{"formula": "KNaCuBr4", "sg": "P21/m", "xc": "r2SCAN+U+rVV10", "mean-field transition temperature TMF [K]": 197, "paramagnetic Curie–Weiss temperature [K]": -190, "magnon bandwidth [meV]": 103, "max. magnon speed [km s⁻¹]": 96}
{"formula": "BaAg5(10-10) slab", "sg": "P6/mmm", "case": "top layer BaAg, then Ag", "xc": "r²SCAN", "work function Φ [eV]": 2.69}
{"formula": "CaZrP2O8", "sg": "P-3m1", "xc": "HSE", "softest optical mode frequency at q = 0 (negative if unstable) [cm-1]": -108.5}
{"formula": "Sr2Pd4Al3", "sg": "Cmce", "xc": "r²SCAN", "palladium 4d occupation number per atom": 9.4, "Pd 4d-band center vs. EF (occupied states) [eV]": -3.41, "aluminum 3p occupation number per atom": 2.3, "Al 3p-band center vs. EF (occupied states) [eV]": -2.79}
{"formula": "La2ZrRh4As3", "sg": "P-4m2", "xc": "r²SCAN", "DOS at EF [per eV per atom]": 0.60}
{"formula": "NiPdSi4", "sg": "P4/mmm", "xc": "PBEsol+DMFT", "maximum dynamically screened moment of a d shell in the paramagnetic state [μB]": 0.049, "highest instantaneous on-site magnetic moment of the d electrons [μB]": 0.980, "mass enhancement m*/m": 1.037}
{"formula": "C8HCsN4O2", "sg": "P-1", "xc": "r2SCAN+rVV10", "band gap pressure coefficient [meV/GPa]": -155, "theoretical bandgap volume deformation potential αV [eV]": 2.32, "incompressibility K [GPa]": 14.9}
{"formula": "NbO2", "sg": "P-1", "case": "temperature: 300 K", "xc": "r²SCAN", "phonon frequency below which 50% of the heat is carried [cm-1]": 76, "phonon frequency below which 90% of the heat is carried [cm-1]": 194}
{"formula": "LaAg3Al", "sg": "I4mm", "case": "Ge atom occupying an Al lattice site, 1/5 substitution", "xc": "r²SCAN", "substitution energy E_sub [eV]": -0.50}
{"formula": "MnAsO4·H2O", "sg": "C2/c", "case": "temperature: 300 K", "xc": "r2SCAN+U", "frequency at 50% cumulative lattice thermal conductivity for 100 nm grains [cm-1]": 82, "frequency at 90% cumulative lattice thermal conductivity for 100 nm grains [cm-1]": 209}
{"formula": "Cr5Te6Se2", "sg": "C2/m", "xc": "r²SCAN", "Fermi-level DOS projected onto Cr 3d orbitals (per eV per Cr atom)": 0.21, "Fermi-level DOS projected onto Te 5s orbitals (per eV per Te atom)": 0.012, "Fermi-level DOS projected onto Te 5p orbitals (per eV per Te atom)": 0.37, "Fermi-level DOS projected onto Se 4p orbitals (per eV per Se atom)": 0.23}
{"formula": "crystalline Zr3TiN4 in contact with HfO2, with 2 interfacial O atoms per nm²", "xc": "r²SCAN", "remark": "a learned potential made the glass; this method failed its lab check", "effective work function [eV]": 3.905}
{"formula": "Fe2Co3PtNi2", "sg": "Cmmm", "xc": "PBEsol+DMFT", "maximum dynamically screened moment of a d shell in the paramagnetic state [μB]": 2.337, "highest instantaneous on-site magnetic moment of the d electrons [μB]": 2.650}
{"formula": "SrYAgSe2S", "sg": "Cmcm", "xc": "r²SCAN", "formation energy [eV per atom]": -1.79}
{"formula": "PtSbS", "sg": "P213", "xc": "r²SCAN", "pressure shift rate of the highest-frequency vibrational mode [cm-1/GPa]": 2.6, "γi of the highest-frequency mode": 1.01, "lowest Grüneisen parameter among modes from 50 cm-1 upward": -0.1, "elastic bulk modulus [GPa]": 110}
{"formula": "TlAc(SeO3)2", "sg": "R-3", "xc": "r2SCAN+SOC", "spin splitting of the valence band [meV]": 0.00, "linear-in-k valence-band spin-splitting parameter [eV Å]": 0.00, "spin-splitting energy ΔE (CB) [meV]": 0.00, "linear spin-splitting coefficient of the conduction band [eV Å]": 0.00}
{"formula": "Ni11Sb", "sg": "P-3m1", "xc": "r²SCAN", "max. atomic moment [μB]": 0.86, "Js [T]": 0.58, "magnitude of the spin polarisation of the Fermi-level density of states [%]": 69, "lowest energy among non-FM spin configurations, referenced to FM [meV per magnetic atom]": 35}
{"formula": "Im-3m Mo(110) on F-43m SiC(110)", "xc": "r2SCAN+rVV10", "remark": "this method failed a lab check: work of separation", "interface separation energy [J/m^2]": 4.68}
{"formula": "Ca4TeSI2", "sg": "P2/m", "xc": "GGA-PBEsol", "softest optical mode frequency at q = 0 (negative if unstable) [cm-1]": 55.63}
{"formula": "La4CoAg2", "sg": "C2/m", "case": "external pressure of 4 GPa", "xc": "WC", "density of electronic states g(E) within roughly 0.2 eV on either side of the Fermi level [states/eV per atom]": 0.933}
{"formula": "Li2MgTiO4(100) slab", "sg": "I-4m2", "case": "t_film = 8.1 Å", "xc": "HSE", "surface ionization potential (IP) [eV]": 6.81}
{"formula": "HfRh4Zn2Al", "sg": "P4/mmm", "xc": "r²SCAN", "shear modulus of elasticity [GPa]": 93.6, "modulus of elasticity in tension [GPa]": 243, "negative ratio of transverse to axial strain": 0.30, "mass density [g/cm³]": 11, "incompressibility K [GPa]": 203, "elastic anisotropy index Aᵁ": 0.13}
{"formula": "Re/AlP (110)", "xc": "r2SCAN with HSE06 band edges", "remark": "this method failed a lab check: a barrier's change between two contacts on one III–V crystal; this method failed a lab check: a barrier's change between two nitrides or other such compounds on Si or Ge", "barrier height ΦBn [eV]": 0.52, "barrier height ΦBp [eV]": 1.73}
{"formula": "Bi2ScInO6", "sg": "R3", "xc": "r²SCAN", "dimensionless Fröhlich coupling strength for electrons": 2.10, "conduction-band polaron binding energy [meV]": 125, "electron polaron effective mass [mₑ]": 1.1, "mean energy of the longitudinal polar phonons [meV]": 58}